DFT results

Calculations on Co$_3$PtSi$_8$ [No. 221] with r²SCAN (remark: doubtful) yield a formation energy referenced to the Fm$\bar{3}$m phases of CoSi$_2$ and PtSi$_2$ of 0.988 meV atom⁻¹.
Calculations on CoPtSi$_4$ [No. 123] with WC (remark: doubtful: it includes the strain energy of another functional's geometry) yield a formation energy referenced to the Fm$\bar{3}$m phases of CoSi$_2$ and PtSi$_2$ of -11.90 meV atom⁻¹.